When Al9IrBa in P63/mmc, No. 194 is calculated with r²SCAN, the unit cell volume is 417.1 Å³ and the number of atoms in the cell is 22. We ran r²SCAN on Pt2Co3Fe3 in Amm2, No. 38 and found that its volume of the conventional unit cell is 203.0 Å³ and its number of atoms in the cell is 16. When GaIn3N3As in Pm, No. 6 is calculated with GGA-PBEsol, the volume of the conventional unit cell (8 atoms) is 135.9 Å³ and the volume per atom is 16.99 Å³. When Ga20La12O47Te in P1, No. 1 is calculated with HSE, the unit cell volume (Z = 1) is 1047 Å³. We ran r²SCAN+SOC on Sn3PdY2 in Cm, No. 8 and found that its unit-cell volume (12 atoms) is 290.3 Å³. We ran GGA-PBEsol on SiGe3 in R3m, No. 160 and found that its cell volume (hexagonal axes) is 527.8 Å³, its number of atoms in the cell is 24 and its volume per atom is 21.99 Å³. When SnIrGe in F-43m, No. 216 is calculated with r²SCAN, the unit cell volume (Z = 4) is 234.1 Å³. When Al6CuLa in P4/mmm, No. 123 is calculated with SG4, the unit cell volume (Z = 1) is 151.1 Å³.